First-principles data

* FeTi2O6 [P42/mnm]: r2SCAN+U formation energy -2.58 eV per atom
* kotoite (Mg3(BO3)2): PBE formation energy -2.64 eV per atom
* rock salt CsH [Fm-3m]: PET-MAD (a learned potential that was trained on r2SCAN), at its own relaxed structure and not DFT's formation energy -0.26 eV per atom; vs experiment: formation enthalpy -54.2 kJ/mol (rock-salt, 298 K)
* Cr2As [P-62m]: r2SCAN formation energy -0.18 eV per atom
* Mg2Cd3SeTe4 [I4mm]: LDA (remark: doubtful: it includes the strain energy of another functional's geometry) formation energy -0.50 eV per atom
* Hf7TiC2N2 [Pmm2]: PBEsol formation energy -1.04 eV per atom
* Rb2Li2CaBr6 [C2/m]: r2SCAN+rVV10 formation energy -1.93 eV per atom
* Hf2Pt2S6TeSe [P1]: r2SCAN+D3(BJ) formation energy -1.06 eV per atom
* cubic perovskite BaPaO3: r2SCAN formation energy -3.45 eV per atom
* Sc6Hf2N7 [P4332]: r2SCAN formation energy -2.03 eV per atom
* Sc2FeSi2 [P4/mbm]: r2SCAN formation energy -0.65 eV per atom
* ZrNi15Sb4 [P2/c]: r2SCAN formation energy -0.14 eV per atom
* Sc4Ir3Zn [R-3m]: r2SCAN formation energy -0.97 eV per atom
* CsVCl6 [F-43m]: r2SCAN+SOC formation energy -1.51 eV per atom
* Mn2As3O6Cl [P2/c]: r2SCAN+U+rVV10 formation energy -1.59 eV per atom
* Ru2Mo3N5 [P-6m2]: HSE06 (remark: doubtful: it includes the strain energy of another functional's geometry) formation energy 0.18 eV per atom
* LaCu8Zn4 [I4/mmm]: r2SCAN formation energy -0.11 eV per atom
* MgZnSn [P63mc]: PET-MAD-S 1.6 (machine-learned potential) formation energy -0.09 eV per atom
* hexagonal ErSi2: LAK formation energy -0.38 eV per atom
* Rb2TaCl4F2 [C2/m]: r2SCAN+rVV10 formation energy -2.46 eV per atom
* CaRuAl4As2 [R-3m]: r2SCAN formation energy -0.73 eV per atom
* Tl2MgMnBr6 [P21/c]: r2SCAN+U+rVV10 formation energy -1.26 eV per atom
* SrTiIr [P4/nmm]: PET-OMAD-S (machine-learned potential) (remark: doubtful: it relaxed to a cell whose proportions differ from the given one's by over 8%) formation energy -0.48 eV per atom
* Al4Nb3C6 [R-3m]: r2SCAN formation energy -0.43 eV per atom
* TaNb5Si4 [P4/m]: PBEsol formation energy -0.71 eV per atom
* MgCd2Se3 [P3m1]: PET-OMat-S+D3(BJ) (machine-learned potential) formation energy -0.77 eV per atom
* BaPd3H6 [R3]: r2SCAN formation energy -0.30 eV per atom
* Ta3Nb3W4Mo4 [Amm2], Amm2 chemical order, 67% hetero-pairs: PBEsol formation energy -0.07 eV per atom
* Eu2Hf2O7 [Fd-3m]: HSE06 formation energy -3.38 eV per atom
* C12H18S6 [R-3]: r2SCAN+rVV10 formation energy -0.06 eV per atom
* smithsonite (ZnCO3): LAK formation energy -1.64 eV per atom; vs experiment: formation enthalpy -812.78 kJ/mol (smithsonite, 298 K)
* LaGa2Si2 [P-3m1]: r2SCAN formation energy -0.41 eV per atom